Calculated properties

| formula | symmetry | theory | result |
|---|---|---|---|
| MgCd5S2Se4 | Cm | r2SCAN | volume of the conventional unit cell 652.9 Å³; number of atoms in the cell 24 |
| orthorhombic Al6Pt5 | Immm | MACE-MPA-0 (machine-learned potential) | conventional cell volume 336.5 Å³; number of formula units Z 2 |